## Ca3ZnCoO6 [Cmcm]
r2SCAN+U results
cell volume per atom: 12.1 Å^3/atom

## Pd2AuIn4 [C2/m]
HSE06 hybrid DFT results
cell volume per atom: 21.8 Å^3/atom